{"compound": "CeSm2YN4", "space_group": "No. 10", "method": "r²SCAN", "Ce local moment (Sm 4f moments not included) [μ_B]": 0.40}